Pd13Si2 [P-1] by DFT-r2SCAN -> conventional cell volume 220.7 Å³, number of formula units Z 1